r²SCAN gives Hf2ZrMn in Cmcm a largest spin magnetic moment in an atom-centered sphere of 3.43 Bohr magnetons.
r²SCAN gives Hf12Re3Ir49 in I4/mmm a density of 20.87 g/cm^3, a formation energy ΔEcp relative to the most competing phases of -5 meV/atom, a cohesive energy (E_coh) of 7.68 eV/atom and a density of states at the Fermi energy of 0.48 per eV per atom.
HSE06 + SOC predicts that hexagonal PbTe in P63/mmc has a S (undoped, τ ∝ 1/DOS, 300 K) of -77 μV K⁻¹, a S (undoped, τ ∝ 1/DOS, 600 K) of -55 μV K⁻¹ and a S (undoped, τ ∝ 1/DOS, 900 K) of -45 μV K⁻¹.
r²SCAN gives the 193Ir Mössbauer spectrum of MgIr in Pm-3m an Ir isomer shift relative to Ir metal of -0.19 mm/s and a quadrupole splitting (QS) at the Ir site of 0.00 mm/s.
r²SCAN predicts that hexagonal AlPt2Ba in P63/mmc has a K0 of 70 GPa.
WC predicts that rhombohedral Sc2SiTe in R-3m (remark: doubtful: it includes the strain energy of another functional's geometry) has an E_f of -1.0 eV/atom.
r²SCAN predicts that Hf3TiC2Se2 in P3m1 has an optical dielectric constant (real part, 633 nm) of -1.8 and an imaginary part of the dielectric constant at a wavelength of 633 nm of 12.
r²SCAN predicts that tetragonal InLaGe2 in P42mc has a mean Bader charge on lanthanum atoms of 1.42 e, a mean Bader charge on indium atoms of 0.01 e and a mean Bader charge on germanium atoms of -0.72 e.
r²SCAN predicts that orthorhombic FeZrSi in Pnma has a largest local moment of 2.35 Bohr magnetons, a Js of 0.51 T, a magnitude of the spin polarization at the Fermi level of 44 % and an energy gain of the FM state over the most stable alternative spin configuration of 26 meV per magnetic atom.
r2SCAN+U gives CrSnGeO6 in P42nm a magnetic moment per atom of 0.2 μB per atom.
r2SCAN shifted to the HSE06 gap gives KLiAgF6 in C2 a calculated blueshift of the absorption onset from the bandgap of 0.06 eV, a lowest photon energy with direct absorption coefficient α_dir ≥ 10 μm⁻¹ of 3.50 eV, an absorption coefficient at 589 nm from direct transitions of 0.00 per μm and a theoretical maximum power conversion efficiency of a 0.5 μm thick solar cell from direct absorption of 4.9 %.
r²SCAN predicts that monoclinic BaRhP2O8 in C2/m (absolute temperature 300 K) has a median velocity of phonons carrying heat along the worst-conducting direction of 1.8 km/s and a median phonon lifetime (heat-carrying modes, minimum-κ direction) of 5.6 ps.